Simulation summary

compound & space group & theory & result \\
\hline
SrMn$_2$As$_2$ & I4/mmm, No. 139 & r²SCAN & unit cell volume 218.3 Å³; number of atoms in the cell 10; volume per atom 21.83 Å³ \\
CaBi$_2$ & Cmcm, No. 63 & PBEsol & unit cell volume (12 atoms) 357.9 Å³; volume per atom 29.83 Å³ \\
ZnHfP2 & R3m & PBE & unit cell volume (hexagonal axes, Z = 3) 276.1 Å³ \\
Ga$_4$BNP$_4$ & R3m, No. 160 & MACE-MPA-0 (machine-learned potential) & unit cell volume (hexagonal axes) 516.3 Å³; number of formula units Z 3 \\
Ba$_3$SrGe$_2$Se$_8$ & Pm, No. 6 & SG4 & unit cell volume 410.7 Å³; number of formula units Z 1 \\
Na$_3$In$_3$Sn$_5$ & P$\bar{4}$3m, No. 215 & r²SCAN+rVV10 & unit cell volume (11 atoms) 320.2 Å³ \\
Tl$_2$PBr & P4/mmm, No. 123 & SevenNet-0 (machine-learned potential) & unit cell volume (4 atoms) 100.9 Å³ \\
NaTaO$_3$ & R3c, No. 161 & MACE-MPA-0+D3(BJ) (machine-learned potential) & unit cell volume (hexagonal axes, Z = 6) 359.5 Å³ \\
rutile HfO2 & P42/mnm & MACE-MPA-0 (machine-learned potential) & unit cell volume 76.42 Å³; number of atoms in the cell 6 \\
TiCr$_5$In$_2$ & P$\bar{4}$m2, No. 115 & OFR2 & unit cell volume 112.1 Å³; number of atoms in the cell 8 \\
Au & - & SevenNet-l3i5 (machine-learned potential) & unit cell volume 72.52 Å³; number of atoms in the cell 4 \\
Ti$_5$Al & Cmmm, No. 65 & HSE06 & unit cell volume (12 atoms) 201.6 Å³ \\
Na$_6$Si$_3$OS$_8$ & P2$_1$/c, No. 14 & rVV10 & unit cell volume (Z = 4) 1572 Å³ \\
cubic NiO & - & B3LYP & unit cell volume (Z = 4) 75.12 Å³ \\
VMoO$_5$ & P4/n, No. 85 & revPBE & unit cell volume 249.1 Å³; number of formula units Z 2 \\
tetragonal LaTeSe2O & P4/nmm, no. 129 & PBEsol & unit cell volume (10 atoms) 231.1 Å³ \\
MgVSi$_2$O$_6$ & C2/c, No. 15 & r²SCAN+U & unit cell volume 443.6 Å³; number of formula units Z 4; volume per atom 11.09 Å³ \\
InB$_3$N$_4$ & Cm, No. 8 & r²SCAN-L & unit cell volume (16 atoms) 165.0 Å³ \\
ScAlO$_3$ & R3m, No. 160 & PBE & unit cell volume (hexagonal axes, Z = 3) 158.4 Å³ \\
bromellite (BeO) & - & r²SCAN+rVV10 & unit cell volume 27.40 Å³; number of formula units Z 2; volume per atom 6.850 Å³ \\
BaIrAsO6 & P312 & r²SCAN & unit cell volume (9 atoms) 130.1 Å³ \\
Pt$_4$I$_3$Br$_9$ & P1, No. 1 & r²SCAN & unit cell volume 477.4 Å³; number of atoms in the cell 16; volume per atom 29.84 Å³ \\
CdHgTe2 & P-4m2 & optB88-vdW & unit cell volume (4 atoms) 149.0 Å³; volume per atom 37.25 Å³ \\
corundum-type Ga$_2$O$_3$ & - & r²SCAN & unit cell volume (hexagonal axes) 289.2 Å³; number of formula units Z 6 \\